Calculated properties

| Crystal | Symmetry | Functional | Result |
|---|---|---|---|
| Cs$_3$VSe$_4$ | Pnma, No. 62 | DFT-r2SCAN | cell volume (Z = 4) 1234 Å³ |
| Y$_3$PdNiCuAl$_3$ | P$\bar{6}$, No. 174 | DFT-r2SCAN | cell volume 171.1 Å³; number of formula units Z 1; volume per atom 19.01 Å³ |
| Sr$_2$LaRu$_3$O$_9$ | P$\bar{3}$m1, No. 164 | SOGGA | cell volume (15 atoms) 179.5 Å³ |
| Y$_4$AgAuZn$_2$ | Pmm2, No. 25 | DFT-r2SCAN | cell volume (8 atoms) 184.1 Å³; volume per atom 23.01 Å³ |
| Ga$_3$Al$_2$BP$_6$ | Cm, No. 8 | PET-OMAD-S (machine-learned potential) | cell volume 444.3 Å³; number of formula units Z 2 |
| LiAg$_2$SbSe$_4$ | I$\bar{4}$, No. 82 | r²SCAN0 | cell volume (16 atoms) 424.0 Å³ |
| SrCu$_2$As$_2$ | I4/mmm, No. 139 | DFT-r2SCAN | cell volume 189.6 Å³; number of atoms in the cell 10; volume per atom 18.96 Å³ |
| GaAlTeS | P3m1, No. 156 | HSE06+D3(BJ) | cell volume 99.20 Å³; number of formula units Z 1 |
| Cd$_5$OS$_4$ | I$\bar{4}$m2, No. 119 | SevenNet-l3i5 (machine-learned potential) | cell volume (Z = 2) 480.7 Å³ |
| Cu | - | DFT-PBEsol | cell volume (4 atoms) 45.41 Å³ |
| CaB$_3$C$_3$ | P$\bar{6}$2m, No. 189 | DFT-PBEsol | cell volume 82.60 Å³; number of formula units Z 1 |
| SrAuIn4 | Pmma | DFT-r2SCAN | cell volume (Z = 2) 315.5 Å³ |
| Ni$_6$BSi$_2$ | P$\bar{6}$2m, No. 189 | DFT-PBE | cell volume 93.07 Å³; number of atoms in the cell 9 |
| Ag$_2$O | Imma, No. 74 | AM05 | cell volume 191.2 Å³; number of atoms in the cell 12; volume per atom 15.93 Å³ |
| Na$_3$La$_2$NdTe$_6$ | C2/m, No. 12 | r²SCAN+rVV10 | cell volume (24 atoms) 808.6 Å³ |
| Hf3ZnN | Pm-3m | r²SCAN+rVV10 | cell volume 82.65 Å³; number of atoms in the cell 5; volume per atom 16.53 Å³ |
| CaHfN$_2$ | I4$_1$/amd, No. 141 | DFT-HSE06 | cell volume (Z = 4) 206.0 Å³ |
| Os | P63/mmc | DFT-PBE | cell volume (2 atoms) 28.26 Å³; volume per atom 14.13 Å³ |
| YNbO4 | P2/c | HSEsol+SOC | cell volume 142.2 Å³; number of atoms in the cell 12 |
| ZnCdTe$_2$ | Cm, No. 8 | DFT-HSE06 | cell volume 512.5 Å³; number of formula units Z 4 |
| VMn$_2$O$_6$ | Cmce, No. 64 | PBE+U | cell volume 370.1 Å³; number of formula units Z 4 |
| SrPbAlNbO$_6$ | F$\bar{4}$3m, No. 216 | DFT-r2SCAN | cell volume (40 atoms) 478.0 Å³ |
| La3CdAl3Ge2 | P-62m | HISS+SOC | cell volume 213.2 Å³; number of formula units Z 1; volume per atom 23.69 Å³ |
| Zn$_5$Ga$_7$ | C2/m, No. 12 | DFT-r2SCAN | cell volume 388.8 Å³; number of atoms in the cell 24 |